Calculated properties

We ran r²SCAN+rVV10 on P4/mmm FePd(001) on F-43m BeS(110) (remark: this method failed a lab check: work of separation) and found that its work per unit area to separate the interface into two free surfaces is 1.46 J/m2.